DFT results

## calcium ferrite-type CaAl₂O₄
HSE results
unit cell volume (Z = 4): 262.6 Å³

## phenacite-type Ge₃N₄
r²SCAN results
unit cell volume: 173.7 Å³
number of formula units Z: 2

## Ta4GaTeSe3S4 [R3m]
r²SCAN results
unit cell volume (hexagonal axes): 860.6 Å³
number of formula units Z: 3

## YSi₃ [Pm3̄m, no. 221]
GGA-PBEsol results
unit cell volume: 68.47 Å³
number of formula units Z: 1

## ZnAl₁₀O₁₆ [R3m, no. 160]
HSE results
unit cell volume (hexagonal axes): 750.1 Å³
number of formula units Z: 3
volume per atom: 9.260 Å³

## Sr₄TeSe₃ [Pm3̄m, no. 221]
GGA-PBE results
unit cell volume: 264.0 Å³
number of formula units Z: 1
volume per atom: 33.00 Å³

## Sc₅Sb₄S [I4/m, no. 87]
r²SCAN+rVV10 results
unit cell volume (20 atoms): 472.4 Å³
volume per atom: 23.62 Å³

## In₃Al₂SbSe₆ [C2/m, no. 12]
HSE12s results
unit cell volume (Z = 2): 599.1 Å³

## Ca2Pb3Bi2O2 [P-4m2]
MACE-MPA-0 (machine-learned potential) results
unit cell volume: 240.0 Å³
number of formula units Z: 1
volume per atom: 26.66 Å³

## Na₂HfO₃ [C2/m, no. 12]
r²SCAN results
unit cell volume (Z = 4): 293.5 Å³

## RbSn3Sb3 [Cmc21]
HSE results
unit cell volume (Z = 4): 1062 Å³

## LiN₂ [P6₃/mmc, no. 194]
r²SCAN+rVV10 results
unit cell volume: 57.00 Å³
number of formula units Z: 2